RuPb2 (I4/mcm) was studied in rev-vdW-DF2, where its unit cell volume (Z = 4) equals 263.1 Å³.

Within PET-OMAD-S (machine-learned potential), AgAu2AsS4 (I-42m) is found to have a unit cell volume of 346.4 Å³ and a number of atoms in the cell of 16.

Within DFT-LDA, SrCrS2 (P4/nmm) is found to have a unit cell volume (8 atoms) of 163.0 Å³.

RbNaTlF3 (P2_1/m) was studied in DFT (r2SCAN), where its unit cell volume (12 atoms) equals 241.7 Å³.

Within DFT (PBEsol), HgZnSe2 (P3m1) is found to have a unit cell volume of 204.0 Å³ and a number of formula units Z of 2.

Within DFT (r2SCAN), Mo3Ru3H5 (P3m1) is found to have a unit cell volume of 96.47 Å³ and a number of formula units Z of 1.

HfMoN2 (Pnma) was studied in PET-OMAD-S (machine-learned potential), where its unit cell volume (Z = 4) equals 170.1 Å³ and its volume per atom equals 10.63 Å³.

Au5Ag (C2/m) was studied in DFT (PBEsol), where its unit cell volume (12 atoms) equals 203.2 Å³.

Within PET-MAD-S 1.6 (machine-learned potential), Sr2NH (R-3m) is found to have a unit cell volume (hexagonal axes, 12 atoms) of 237.6 Å³.

Within r2SCAN+D4, SiI2ClF5 (Cm) is found to have a unit cell volume (Z = 2) of 437.9 Å³.

Within MACE-MPA-0 (machine-learned potential), BaCaHfTiO6 (I-4) is found to have a unit cell volume of 263.6 Å³, a number of formula units Z of 2 and a volume per atom of 13.18 Å³.

SnCSi6 (R3m) was studied in GFN1-xTB (tight binding), where its unit cell volume (hexagonal axes, 24 atoms) equals 474.4 Å³ and its volume per atom equals 19.77 Å³.

CdGeCO (P3m1) was studied in DFT (PBEsol), where its unit cell volume (Z = 1) equals 60.11 Å³.

NaAcS2 (I4_1/amd) was studied in r2SCAN+rVV10, where its unit cell volume equals 435.8 Å³ and its number of atoms in the cell equals 16.

YCoB4 (Cmcm) was studied in DFT (r2SCAN), where its unit cell volume (24 atoms) equals 223.2 Å³ and its volume per atom equals 9.300 Å³.

Within PET-OMat-S (machine-learned potential), CaNi2As2 (P-3m1) is found to have a unit cell volume (Z = 1) of 91.54 Å³.

Li4HgSb2 (R-3m) was studied in DFT (PBEsol), where its unit cell volume (hexagonal axes) equals 531.7 Å³ and its number of formula units Z equals 3.

NbV2SiC4 (P3m1) was studied in DFT (r2SCAN), where its unit cell volume (Z = 1) equals 94.13 Å³ and its volume per atom equals 11.77 Å³.

CaZnO2 (Pnma) was studied in PBEsol+D3(BJ), where its unit cell volume equals 181.9 Å³, its number of atoms in the cell equals 16 and its volume per atom equals 11.37 Å³.

Within r2SCAN+rVV10, Rb2Se3 (Cmc2_1) is found to have a unit cell volume of 660.8 Å³, a number of formula units Z of 4 and a volume per atom of 33.04 Å³.

Within vdW-DF-cx, MgZnO2 (P-3m1) is found to have a unit cell volume of 117.0 Å³ and a number of formula units Z of 3.

Within DFT (r2SCAN), Fr2LiAl3F12 (R-3m) is found to have a unit cell volume (hexagonal axes) of 750.1 Å³ and a number of formula units Z of 3.

8H-ZnS (P63mc) was studied in SevenNet-l3i5 (machine-learned potential), where its unit cell volume equals 323.9 Å³ and its number of atoms in the cell equals 16.

Sc4SnGe2 (I-42d) was studied in DFT (r2SCAN), where its unit cell volume (28 atoms) equals 598.4 Å³ and its volume per atom equals 21.37 Å³.

Within r2SCAN+rVV10, Rb2Ag2PdCl6 (C2/m) is found to have a unit cell volume of 577.5 Å³ and a number of atoms in the cell of 22.

ordered Ba0.5Sr0.5TiO3 (Fm-3m) was studied in vdW-DF-cx, where its unit cell volume equals 489.6 Å³ and its number of atoms in the cell equals 40.

Ni3Cu3Sn2 (Amm2) was studied in DFT (PBE), where its unit cell volume (Z = 2) equals 219.7 Å³.

Within DFT (r2SCAN), Sc6Sb5Se (C2/m) is found to have a unit cell volume of 590.5 Å³ and a number of atoms in the cell of 24.

Li2AlH5 (P4/mmm) was studied in DFT (r2SCAN), where its unit cell volume (8 atoms) equals 80.90 Å³.

LaTiAl4 (P6/mmm) was studied in rev-vdW-DF2, where its unit cell volume equals 119.9 Å³ and its number of formula units Z equals 1.

Within MACE-MPA-0 (machine-learned potential), TaCo3Al2 (Pmma) is found to have a unit cell volume of 151.6 Å³, a number of formula units Z of 2 and a volume per atom of 12.63 Å³.

Within SevenNet-l3i5 (machine-learned potential), CuInSe2 (Pmn21) is found to have a unit cell volume of 204.8 Å³, a number of formula units Z of 2 and a volume per atom of 25.60 Å³.